formula & space group & system & theory & result \\
\hline
CuIn$_{3}$P$_{2}$Te$_{2}$ & P$\bar{4}$m2 & at 300 K & r2SCAN+rVV10 & phononic part of the thermal conductivity 11 W/(m K); κ$_{L}$ (isotopically pure) 11 W/(m K); lattice thermal conductivity κ$_{L}$ for 100 nm grains 4.9 W/(m K); thermal diffusivity due to phonons 7.7 mm²/s; isochoric volumetric heat capacity 1.41 MJ/(m³ K); heat-capacity-weighted mean anharmonic linewidth relative to frequency (%) 0.79 \\
cubic RbNiF$_{3}$ & Pm$\bar{3}$m & at 300 K & r2SCAN+U & phononic part of the thermal conductivity 4.7 W/(m K); κ$_{L}$ (isotopically pure) 4.7 W/(m K); lattice thermal conductivity κ$_{L}$ for 100 nm grains 3.7 W/(m K); thermal diffusivity due to phonons 1.7 mm²/s; isochoric volumetric heat capacity 2.73 MJ/(m³ K); heat-capacity-weighted mean anharmonic linewidth relative to frequency (%) 2.6 \\
Cs$_{2}$Mn$_{3}$Se$_{4}$ & Ibam & at 300 K & r2SCAN+rVV10 & phononic part of the thermal conductivity 1.5 W/(m K); κ$_{L}$ (isotopically pure) 1.5 W/(m K); lattice thermal conductivity κ$_{L}$ for 100 nm grains 1.2 W/(m K); thermal diffusivity due to phonons 1.1 mm²/s; isochoric volumetric heat capacity 1.38 MJ/(m³ K); heat-capacity-weighted mean anharmonic linewidth relative to frequency (%) 1.4 \\
VOF3 & P21/c & at 300 K & r2SCAN+rVV10 & κ$_{ph}$ ∥ a 3.3 W/(m K) \\